First-principles data

At the r2SCAN+rVV10 level, rhombohedral PdCoO2(01-15)/cubic Rh(111) shows a separation work of 2.93 J/m2, a d_min (film–substrate) of 2.12 Å and a contact potential Vc of -1.07 eV.